1. ordered Ba2GeTe2.5Se1.5 (P1, no. 1): r2SCAN+rVV10 density 5.35 g/cm³, energy above the convex hull of competing phases 14 meV atom⁻¹, cohesive energy (E_coh) 4.08 eV atom⁻¹
2. SrSb2S4 (Cmcm, no. 63): r2SCAN+rVV10 m_h* (∥ a) 0.29 m_0, m_h* along c 0.39 m_0, effective mass of holes in the b direction 0.52 m_0